Computed values

## Ag3GeF7 (Cm, monoclinic)
r2SCAN meta-GGA results
vibrational free energy (50 K): 44 meV/atom
vibrational free energy (100 K): 38 meV/atom
vibrational free energy (200 K): 19 meV/atom
vibrational free energy (298 K): -10 meV/atom
vibrational free energy (600 K): -139 meV/atom
vibrational free energy (1000 K): -367 meV/atom

## CaRuO3 (P6322)
PBEsol+U results
remark: signs depend on the cell's orientation
piezoelectric strain coefficient (d14): 1.3 pC/N
piezoelectric strain coefficient (d25): 0.8 pC/N
piezoelectric strain coefficient (d36): -3.2 pC/N

## PbSe2O6 (P21/c, monoclinic), p-type conduction
HSE06 + SOC results
Seebeck coefficient at 300 K (doping 1e+18 per cm³): 610 μV/K
Seebeck coefficient at 300 K (doping 1e+19 per cm³): 413 μV/K
Seebeck coefficient at 300 K (doping 1e+20 per cm³): 220 μV/K
Seebeck coefficient at 300 K (doping 1e+21 per cm³): 65 μV/K

## C15H9Cl2NO3 (P-1, triclinic)
r²SCAN+rVV10 results
hole mass (at 5° from [110]): 3.1 m_e
hole mass (at 27° from [1−10]): 9.1 m_e
hole mass (at 17° from c): 14 m_e

## GaInSr3 (Cmcm, orthorhombic)
r2SCAN meta-GGA results
volume: 36.4 Å³ per atom

## C28H28CuN2O8 (P-1, triclinic)
r²SCAN+rVV10 results
bulk modulus: 10 GPa

## SnY4PTe2 (P2/m, monoclinic)
r²SCAN+rVV10 results
elastic constant (C46): 19.8 GPa

## AcBr2I (Cmcm, orthorhombic), (001) slab, 9.5 Å film
HSE06 hybrid DFT results
surface energy: 0.11 J/m²